Compound & Space group & Method & Remark & Result \\
\hline
Cs2ZnInBi2 & P-4m2, no. 115 & r2SCAN+rVV10 & - & magnetic moment 0.00 μB/formula unit \\
Cr3Ge & Pm-3n, no. 223 & PBEsol & - & net magnetisation 0.00 μB per formula unit \\
NaWO3 & Pm-3m, no. 221 & r²SCAN & - & net magnetic moment 0.00 μB/formula unit \\
RbCuCoTe2 & I-4m2, no. 119 & HSE06 & another spin order may be lower & net moment 2.99 μB/formula unit \\
VHgBr4 & C2/m, no. 12 & rVV10 & not the ground state & total magnetic moment per formula unit 2.81 μB \\
Cr3SnS3 & Cm, no. 8 & r²SCAN & - & net magnetisation 0.00 μB per formula unit \\
Ni3Cu4 & I4/mmm, no. 139 & LDA (VWN) & - & net moment per formula unit 0.72 μB \\
ScBeSi & P63/mmc & PBE & - & magnetic moment 0.00 μB per formula unit \\
Fe6PtPdNi2 & P4mm, no. 99 & LDA & another spin order may be lower & total magnetic moment 17.34 μB/formula unit \\
GeAs2Se4 & R-3m, no. 166 & optB86b-vdW & - & net magnetisation 0.00 μB per formula unit \\
NaYPuBr6 & P-31c & r2SCAN+U & - & total spin moment 6.00 μB/formula unit \\
α-Ta2C & P-3m1 & r2SCAN+D4 & - & net moment per formula unit 0.00 μB \\
La10NiSb5 & Pmc2_1, no. 26 & r2SCAN+rVV10 & - & net magnetisation per formula unit 2.36 μ_B \\
cubic vacancy-ordered double perovskite rubidium hexaiodostannate(IV) & - & r2SCAN+rVV10 & - & total spin moment per formula unit 0.00 μB \\
Zn8Ga2O11 & P-3m1, no. 164 & r²SCAN & - & total spin moment 0.00 μB/formula unit \\
HfVCo4 & F-43m, no. 216 & r²SCAN & - & magnetic moment 7.15 μB/formula unit \\
La3CBi & Cmmm, no. 65 & r2SCAN+rVV10 & - & net magnetic moment 0.43 μB/formula unit \\
BaMgGa & Pnma & PBE & - & net moment per formula unit 0.00 μB \\
AlB2-type CrB2 & P6/mmm & BEEF-vdW & other calculations of this phase find no net moment & total spin moment 1.21 μB/formula unit \\
Ti2MoFe6 & P6_3/mmc, no. 194 & r²SCAN & - & total magnetic moment per formula unit 12.6 μB \\
CoNi2Cu & R3m & r2SCAN+rVV10 & - & total spin moment 3.14 μB per formula unit \\
KCuH2 & I-42d, no. 122 & HSE06 & - & net magnetic moment 0.00 μB/formula unit \\
Mn3Pt & P-4m2, no. 115 & mBEEF & - & net magnetic moment 0.00 μB/formula unit \\
PdSi2P3 & Imm2, no. 44 & r²SCAN & - & net moment 0.00 μB/formula unit \\
Sr2NiTiO6 & Fm-3m & r2SCAN+rVV10 & - & magnetic moment per formula unit 0.00 μB \\
CoAl3 & R-3m, no. 166 & PBEsol & another spin order may be lower & total spin moment 0.53 μB/formula unit \\
Cu3PSeS3 & Pmn2_1, no. 31 & r2SCAN+rVV10 & - & net magnetisation 0.00 μB per formula unit \\
TiNb2Se2S4 & R3m & r2SCAN+rVV10 & - & magnetic moment 1.57 μB per formula unit \\
OsSb2O7 & Cmmm, no. 65 & r2SCAN+rVV10 & - & net moment per formula unit 0.00 μB \\
FrOsF6 & R-3 & HSE06 & other calculations of this phase find no net moment & total spin moment 3.00 μB/formula unit \\
CaEu3Sn8 & P-3m1, no. 164 & HISS & doubtful: it relaxed to a cell whose proportions differ from the given one's by over 8%; another spin order may be lower & magnetic moment 21.03 μB per formula unit \\
LiPaZrSe4 & Imma, no. 74 & r2SCAN+rVV10 & - & magnetic moment 1.97 μB/formula unit \\